crystal  symmetry  method  remark  formation energy [eV per atom]  measured
SnRhIrMn  No. 47  DFT-LDA  not the ground state  -0.12  -
Nb6Al2O11  No. 164  HSE06 hybrid DFT  -  -2.61  -
In5MnZr  No. 123  r2SCAN meta-GGA  -  -0.17  -
Al2InBP4  No. 8  DFT (PBEsol)  -  -0.21  -
ferroelectric Al2BaO4  -  r²SCANh  -  -3.35  Al2BaO4 (hexagonal, P63): formation enthalpy = -2324.2 kJ/mol (298 K)
InSc3LaN5  No. 143  r2SCAN meta-GGA  -  -1.54  -
Ir2Fe2Mg  No. 129  r2SCAN meta-GGA  -  -0.21  -
In2AuZr3  No. 123  r2SCAN meta-GGA  -  -0.48  -
NiCu10Al3  P3m1  DFT (PBEsol)  -  -0.02  -
Pb2Ga7  No. 162  r2SCAN meta-GGA  -  0.16  -
Pa3Ru2RhGa3  P-62m  r2SCAN meta-GGA  -  -0.73  -
Rb2BeGeBr6  R3  r²SCAN+rVV10  -  -1.31  -
Sn3S4Se2  No. 156  DFT-LDA  doubtful: it includes the strain energy of another functional's geometry  -0.45  -
CuThAsSe  No. 164  r2SCAN meta-GGA  -  -1.19  -
Fe4PdPt  F-43m  r2SCAN meta-GGA  -  -0.10  -
Zn4RuLa  No. 51  r2SCAN meta-GGA  -  -0.28  -